{"compound": "K2MgZnF6", "space_group": "Fm-3m", "method": "r²SCAN", "remark": "doubtful: it includes the strain energy of another functional's geometry", "alloy formation enthalpy from the Pm-3m parent compounds KZnF3 and KMgF3 [meV atom⁻¹]": 2.252}